Simulation summary

| Formula | Symmetry | Method | Result |
|---|---|---|---|
| YAH (YAlO3) | - | BEEF-vdW | volume of the unit cell 121.0 Å³; number of formula units Z 2 |
| ScFeC | P42/mmc, No. 131 | GGA-PBE | unit cell volume (Z = 2) 78.54 Å³; volume per atom 13.09 Å³ |
| BaPd2Pt6HgSi8 | P1 | r²SCAN | unit cell volume (Z = 1) 325.4 Å³ |
| SnPO3F | Cc, No. 9 | GGA-PBEsol | unit-cell volume (24 atoms) 408.0 Å³ |
| rocksalt RbBr | - | BLYP | conventional cell volume 365.8 Å³; number of formula units Z 4; volume per atom 45.72 Å³ |
| Na2ZrCl6 | R-3, No. 148 | HSE06+D3 | unit cell volume (hexagonal axes, 27 atoms) 669.3 Å³; volume per atom 24.79 Å³ |
| OsSbS | P21/c, No. 14 | r2SCAN+rVV10 | volume of the unit cell (Z = 4) 221.9 Å³; volume per atom 18.49 Å³ |
| CaMg7O8 | P3m1, No. 156 | MACE-MPA-0+D3(BJ) (machine-learned potential) | cell volume (Z = 1) 198.6 Å³; volume per atom 12.41 Å³ |